GdScGe2O7 [C2] | HSE06 | computed energy gap 5.78 eV
Cs2KMoBr3Cl3 [Fmm2] | HSE06 (remark: doubtful) | me* 0.77 mₑ
RbBe2UCl8 [R-3] | HSE06 | computed energy gap 3.46 eV
VMnCoGe [F-43m] | r2SCAN | mean atomic volume 11.9 Å^3/atom
UI2Br2 [C2/c] | r2SCAN+rVV10 shifted to the HSE06 gap | computed E_onset − Eg 0.03 eV | absorption threshold for vertical transitions at α = 10 μm⁻¹ 3.06 eV | coefficient of direct absorption for 589 nm light 3.1 per μm | ideal PCE at 0.5 μm absorber thickness (direct transitions only) 21.8 %
HfTi3Ge4 [Pmmm] | LDA | mean atomic volume 15.9 Å^3/atom
Co3VSe4 [R3m] | r2SCAN | effective mass of holes in the a–b plane 5.2 mₑ | hole effective mass along the c axis 4.5 mₑ
Sr2NiRh3Sb4 [P-4m2] | r2SCAN | first-neighbor distance r(Ni–Sb) 2.62 Å | first-neighbor distance r(Rh–Sb) 2.62 Å | first-neighbor distance r(Sr–Ni) 3.43 Å
EuPdSn [Pnma] | r2SCAN | zz component of the Eu electric-field-gradient tensor in its principal axis system 5.99 ×10²¹ V/m² | ηQ(Eu) 0.29 | size of the Eu NMR quadrupolar coupling CQ 131 MHz | highest zero-field quadrupole resonance frequency of the Eu nuclei 38.6 MHz | zz component of the Pd electric-field-gradient tensor in its principal axis system 7.83 ×10²¹ V/m² | ηQ(Pd) 0.24
Sc3IrIn3Ge2 [P-62m] | r2SCAN | mean atomic volume 20.0 Å^3/atom
MgTiZn2 [P4/mmm] | r2SCAN | real dielectric function ε1(633 nm) 6.1 | imaginary part of the dielectric function at 633 nm 21
Zn2SnSiN4 [Pmn2_1] | r2SCAN | largest thickness-shear coupling k² 3.3 % | maximum effective transverse piezoelectric coefficient e31,f 0.77 C/m2 | largest energy harvesting figure of merit e31,f²/ε 5.9 GPa
AlScCu2O2Te2 [P4mm] | HSE06 | lowest optical phonon frequency at Γ (imaginary shown as negative) -27.48 cm⁻¹
MgCu2GeTe4 [I-42m], at 4 GPa | PET-OMat-S (machine-learned potential) | lowest optical phonon frequency at Γ (imaginary shown as negative) 32.39 cm⁻¹
Cu3NbSe2S2 [Cmm2], Se on S's site, in the growth that favours it most | r2SCAN with HSE06 band edges | E_f(q = 0, EF = E_VBM) 0.03 eV
Sr3Ga3Al [C2/m] | r2SCAN | unscreened free-carrier plasma energy ħω_p 2.12 eV | lowest of the three principal unscreened plasma energies 1.67 eV | position of the lowest plasmon resonance 11.57 eV | solar absorptance αs (opaque) 47 % | visible light transmittance of a 10 nm film 27 % | spectral width of the indefinite-permittivity range 0.00 eV
YSiBrF4 [P2_1/m] | G0W0 with the Bethe-Salpeter equation (from r2SCAN) | computed G0W0+BSE optical gap 3.30 eV | lowest direct exciton energy (G0W0+BSE) 3.30 eV | computed Eb of the optical-gap exciton 1.43 eV
Ca4ZnO5 [I4] | HISS (remark: doubtful) | directional harmonic mean hole mass ⟨1/mh*⟩⁻¹ 2.244 mₑ
Ag2ScInO4 [P-3m1] | r2SCAN shifted to the HSE06 gap | long-wavelength index of refraction 2.17 | electronic dielectric constant 4.72 | refractive index at 589 nm 2.26 | long-wavelength birefringence 0.082 | refractive-index anisotropy at 589 nm 0.106 | absorption threshold for vertical transitions at α = 1 μm⁻¹ 3.93 eV
La5Ir19P12 [P-62m] | r2SCAN | C11 343 GPa | C12 177 GPa | C13 157 GPa | C33 297 GPa | C44 72.0 GPa
KCdVBr6 [C2/c] | r2SCAN+U+rVV10 | valence-band hole effective mass at an angle of 2° to a 7.3 mₑ | b-axis hole mass mh,b 20 mₑ | m* of holes at 2° from the normal to (001) 27 mₑ
CrCo2Ir [Amm2] | r2SCAN | DOS(EF) (with SOC) 0.63 per eV per atom | atomization energy per atom with SOC 4.81 eV per atom
BaCrRuH7 [P42/mmc] | a test of r2SCAN's magnetic order (no splitting calculated) (remark: not an altermagnet) | average altermagnetic spin splitting (HSE06) 0.000 eV
Cs5PdAuO2 [P4/mmm] | r2SCAN+rVV10 | DOS(EF) (with SOC) 0.70 per eV per atom
InCrSn2Cl8 [P-1] | r2SCAN+U+rVV10 | electron effective mass mn* (density of states) 2.8 mₑ | NC (300 K) 1.1e+20 cm⁻³ | energy offset of the next same-spin conduction band 0.08 eV | absolute energy difference between the majority- and minority-spin conduction band edges 1.05 eV | mh 1.9 mₑ | hole DOS mass mdh 6.2 mₑ
Sc3Ni2Zn3 [P-62m] | r2SCAN | interband ε2 at 0.5 eV 118 | interband ε2 at 0.75 eV 85 | interband ε2 at 1 eV 41 | interband ε2 at 1.25 eV 25 | interband ε2 at 1.5 eV 20 | interband ε2 at 2 eV 14
C20H22F4I2N4O2 [P-1] | r2SCAN+rVV10 shifted to the HSE06 gap | absorption threshold for vertical transitions at α = 1 μm⁻¹ 4.35 eV | computed E_onset − Eg 0.22 eV | absorption threshold for vertical transitions at α = 10 μm⁻¹ 4.71 eV | coefficient of direct absorption for 589 nm light 0.00 per μm | ideal PCE at 0.5 μm absorber thickness (direct transitions only) 0.0 %
T′-La2PdO4 | HSE06 | computed min. direct gap 1.33 eV | computed Eg^SOC 0.56 eV | computed min. direct gap (incl. SOC) 1.32 eV
CuSe2 deposited on AlN(000-1) | r2SCAN with HSE06 band edges (remark: this method failed its lab check) | n-type barrier height 3.90 eV | p-type barrier height 1.71 eV
Na2Cu2ThSe4 [C2/m] | r2SCAN | mean atomic volume 23.4 Å^3/atom
cubic antiperovskite Sr3BiN(110) on top of cuprite Cu2O(110) | r2SCAN+rVV10 with HSE06 band edges | valence-band offset (Sr3BiN minus Cu2O) 1.71 eV | conduction-band offset (Sr3BiN minus Cu2O) 0.482 eV
La2FeN3 [C2/c] | r2SCAN | E_hull 0.0 meV atom⁻¹ | atomization energy per atom 5.68 eV per atom | density 6.85 g/cc